First-principles data

r2SCAN meta-GGA gives dittmarite-type KH2MnPO5(100) surface (d_slab = 5.7 Å) (remark: not the ground state) a film thickness (nucleus to nucleus) of 4.831 Å and a shortest nearest-neighbor distance of 0.977 Å.